| Compound | Symmetry | Method | Result |
|---|---|---|---|
| LiCsSO | P3m1 | PBE+D3 | volume of the conventional unit cell 209.7 Å³; number of formula units Z 2 |
| SnUNa2Te4 | P2/m | r²SCAN+rVV10 | unit-cell volume 256.6 Å³; number of formula units Z 1; volume per atom 32.08 Å³ |
| Li2PdH2 | I4/mmm | DFT (r2SCAN) | conventional cell volume (10 atoms) 97.90 Å³ |
| HfLi3CuZn | R3m | HSE03+SOC | cell volume (hexagonal axes, 18 atoms) 267.4 Å³ |